Calculated properties

According to r2SCAN, La2PdGe (P21/m) has an E_f of -0.9 eV/atom.
According to HSE06, red lead (#55) (-0.5% biaxial strain in the (001) plane) has an electron effective mass of 0.47 m_e.
At the r²SCAN+U level, potassium tetrafluoroferrate(III) (#62) shows a ρ of 3.14 g cm⁻³ and a decomposition energy (negative if stable) of -15 meV/atom.
According to r2SCAN, Sr2HoReO6 (Fm-3m) (remark: 4f levels left out) has a Fermi-level DOS including spin-orbit effects of 0.26 per eV per atom.